compound  symmetry  case  theory  remark  result
HfGe2O6  C2/c, no. 15  conduction electrons  r²SCAN + SOC  -  Seebeck coefficient at 900 K (doping 1e+18 per cm³) -572 μV/K; Seebeck coefficient at 900 K (doping 1e+19 per cm³) -375 μV/K; Seebeck coefficient at 900 K (doping 1e+20 per cm³) -191 μV/K; Seebeck coefficient at 900 K (doping 1e+21 per cm³) -67 μV/K
SrIr2P2  P3221, no. 154  conduction electrons  r²SCAN + SOC  The undoped crystal's own electrons and holes change the coefficient by 10 μV/K or more up to 10¹⁸ per cm³ at 300 K, up to 10²⁰ at 600 K and up to 10²⁰ at 900 K, and the second set's often at heavier doping and lower temperature too. Those values hang on the gap, and on giving electrons and holes the same relaxation time. r2SCAN usually makes a gap too narrow. HSE06 gives these bands a gap of 0.51 eV  highest power factor over relaxation time (with a coefficient of at least 100 microvolt per K, 300 K) 18 ×10¹⁰ W/(m K² s)
Rb2RuO4 (rubidium ruthenate)  Pnma, no. 62  -  r²SCAN  -  hole mass (along b) 43 m_e
SrIrO3  Cmcm, no. 63  -  r²SCAN  -  net magnetic moment 0.00 μB per atom
ZrTeS2  P21/m, no. 11  T = 300 K  r²SCAN+rVV10  -  median free path (heat carriers) 55 nm; median speed (heat carriers) 2.3 km/s; median lifetime (heat carriers) 20 ps
Na2SiTeO6  R3, no. 146  -  LDA  doubtful: it includes the strain energy of another functional's geometry  formation energy -2.18 eV per atom
Sr4BaTe5  I4/mmm  -  PET-OMat-S (machine-learned potential)  -  lowest optical phonon at the zone centre (negative if imaginary) 28.42 cm⁻¹; mean lattice thermal conductivity at 300 K 4.699 W/(m K); lattice thermal conductivity across the c axis at 300 K 5.425 W/(m K); mean lattice thermal conductivity at 300 K with a single isotope of each element 4.790 W/(m K)
bcc Nb (110) deposited on tetragonal SrO2 (001)  -  -  r²SCAN+rVV10  -  shortest distance across 1.93 Å; interface dipole 0.91 eV
BaSr2O3  P-3m1, no. 164  -  r²SCAN  -  volume 18.5 Å³ per atom
Ag2GeTeS2  Imm2, no. 44  -  r²SCAN+rVV10  -  electron mass (along a) 0.072 m_e; electron mass (along c) 0.16 m_e; electron mass (along b) 0.27 m_e
La3TaN4  C2/m, no. 12  -  GGA-PBEsol  -  net magnetic moment 0.00 μB per atom
AgInTeSe  I212121, no. 24  -  r²SCAN+rVV10  -  shear modulus 13 GPa; Young's modulus 35 GPa
Zr6IrSe2  P-62m, no. 189  -  optPBE-vdW  -  formation energy -0.82 eV per atom
Mg4SnSe6  Cc, no. 9  H interstitial defect  HSE06  -  transition level above valence band (+1/-1) 1.87 eV; transition level below conduction band (+1/-1) 0.81 eV
Ti4Mo3  Cm, no. 8  under biaxial strain of +1% in the (010) plane  HSE06  -  calculated band gap 0.00 eV
Tb3Cu3Sb4  I-43d, no. 220  Tb antisite on the Cu site, at the chemical potential limit most favorable to the defect  r²SCAN with HSE06 band edges  further charges may be stable  formation energy with Fermi level at valence band top (charge +2) 5.09 eV; formation energy with Fermi level at valence band top (charge +1) 5.59 eV
Ti6C3N2  C2/m, no. 12  -  r²SCAN  -  formation energy -1.38 eV per atom
Y14ScMg  Amm2, no. 38  -  r²SCAN  -  mean Bader basin volume (Y) 32.1 Å³; mean Bader basin volume (Sc) 31.9 Å³; mean Bader basin volume (Mg) 34.6 Å³
Ti4IrIn  C2/m, no. 12  -  r²SCAN  metallic, and in good metals electrons carry most of the heat  bulk over shear modulus 2.09; longitudinal sound speed 5.40 km/s; transverse sound speed 2.92 km/s; mean sound speed 3.26 km/s; Debye temperature 379 K; minimum lattice thermal conductivity 0.95 W/(m K)
HfTi2Ta  P4/mmm, no. 123  -  r²SCAN  -  states at the Fermi level per eV per atom of its element (Hf 5d) 0.66; states at the Fermi level per eV per atom of its element (Ti 3d) 0.84; states at the Fermi level per eV per atom of its element (Ta 5d) 0.40
Ag4(SO4)Te  P213, no. 198  neutral O vacancy, under O-rich growth conditions, 4a site at x = 0.28, y = 0.28, z = 0.28  r²SCAN  -  unrelaxed formation energy 2.77 eV; change of net moment 0.0 μB
YPdSn  P-62m, no. 189  -  r²SCAN  -  elastic constant (C11) 169 GPa; elastic constant (C12) 64.8 GPa; elastic constant (C13) 80.1 GPa; elastic constant (C33) 137 GPa; elastic constant (C44) 58.1 GPa
La4Co3FeO12  P-1, no. 2  -  r²SCAN+U  -  effective density of valence states at 300 K 5.1e+19 per cm³; distance to the next valence band of its spin 0.02 eV; distance to the valence top of the other spin 0.25 eV
Y4SbPSe2  P2/m, no. 10  -  r²SCAN+rVV10  -  elastic constant (C46) 23.1 GPa